DFT results

wurtzite GaAs, O replacing As (OAs)
functional: DD-RSH-CAM
transition level above valence band (+1/-1): 1.05 eV
transition level below conduction band (+1/-1): 0.48 eV

ordered Mg$_{0.5}$Zn$_{0.5}$Sc (space group P4mm)
functional: r2SCAN meta-GGA
density of states within about 0.2 eV of the Fermi level: 0.985 states/eV per atom
mean Fermi velocity: 3.119 10⁵ m/s
Drude plasma energy (mean over directions): 3.861 eV
Drude plasma energy (in the basal plane): 4.350 eV
Drude plasma energy (along c): 2.624 eV
resistivity times mean free path, ρλ (mean over directions): 12.52 10⁻¹⁶ Ω m²

Mn$_3$Sn(PO$_4$)$_6$ (space group P1)
functional: r2SCAN+U
nearest neighbours (P–O): 1.51 Å
nearest neighbours (Mn–O): 1.83 Å
nearest neighbours (Sn–O): 2.00 Å

VMo$_2$O$_6$ (101) (space group P4$_2$/mnm)
functional: r2SCAN meta-GGA
surface energy: 1.3 J/m2

Y$_2$Ag$_2$Ga (space group Cmmm)
functional: HSEsol
density of states within about 0.2 eV of the Fermi level: 0.487 states/eV per atom

Sc$_{10}$In$_3$Bi$_3$ (space group P$\bar{6}$2m)
functional: r2SCAN meta-GGA
net spin moment (with spin-orbit coupling): 1.38 μB per formula unit

HfAuGa (space group F-43m), at 300 K
functional: r2SCAN meta-GGA
cubic forces at classical thermal displacements percent of harmonic: 14
four phonon percent of heat carrying phonons scattering: 5
tunnelling percent of conductivity: 1

EuPtTiTe$_5$ (space group Pm)
functional: r2SCAN meta-GGA
theoretical band gap: 0.0 eV